Calculations on demicheleite-(I) (BiSI) (Pnma) with r2SCAN+rVV10 yield an interchain binding energy of 311 meV/Å. With r2SCAN+D3, we obtain for Sb2OF4 (Cm, no. 8) an interchain binding energy of 278 meV/Å and a dispersion-uncorrected chain binding energy Eb of 193 meV/Å.